DFT results

* Zn2SnTe4 [P-42m]: r2SCAN+rVV10 solar absorptivity of the opaque material 69 %, daylight transmission at 10 nm thickness 55 %, width of the photon-energy range with hyperbolic dispersion 0.00 eV, interband ε_2 averaged over 800–2500 nm 2.1